{"formula": "Zn4MnSe4S", "sg": "Imm2", "xc": "r2SCAN and PBEsol+U", "remark": "signs depend on the cell's orientation", "piezoelectric strain coefficient (d15) [pC/N]": 1.0, "piezoelectric strain coefficient (d24) [pC/N]": -2.0, "piezoelectric strain coefficient (d31) [pC/N]": 0.6, "piezoelectric strain coefficient (d32) [pC/N]": -0.4, "piezoelectric strain coefficient (d33) [pC/N]": -0.1}
{"formula": "C2H6N4O4PRb", "sg": "Fdd2", "xc": "r2SCAN+rVV10 and r2SCAN", "remark": "signs depend on the cell's orientation", "piezoelectric strain coefficient (d15) [pC/N]": -6.0, "piezoelectric strain coefficient (d24) [pC/N]": -5.2, "piezoelectric strain coefficient (d31) [pC/N]": 2.0, "piezoelectric strain coefficient (d32) [pC/N]": -0.9, "piezoelectric strain coefficient (d33) [pC/N]": -3.6}